Crystal	Space group	Theory	Result
Cu3CdZnIn	P63mc, No. 186	r²SCAN	unit cell volume 177.7 Å³; number of atoms in the cell 12
La2Mg3Cd5	Amm2	PET-OMat-S (machine-learned potential)	unit cell volume 529.0 Å³; number of formula units Z 2